Computed values

[r²SCAN, from the optical spectrum] K2BaMgPt (P4/nmm): intraband plasma frequency = 2.94 eV
[PET-MAD-S 1.6+D3(BJ) (machine-learned potential)] Bi4S3Te3 (C2/m) (remark: without LO-TO splitting): highest Γ-point phonon frequency = 235 1/cm
[r2SCAN] Ba3MgGa5 (R32): calculated band gap = 0.00 eV
[r²SCAN+rVV10] CsZnCl3 (Pm-3m): density ρ = 4.11 g cm⁻³, energy relative to the most stable decomposition products = 46 meV per atom, cohesive energy = 3.09 eV atom⁻¹